Simulation summary

Crystal, Space group, Method, Result
indium monosulfide, R3̄m, r2SCAN+D3(BJ), unit cell volume (hexagonal axes) 317.9 Å³; number of formula units Z 6
AuCdCuZn, F4̄3m, PET-OMat-S (machine-learned potential), unit cell volume (Z = 4) 258.6 Å³; volume per atom 16.17 Å³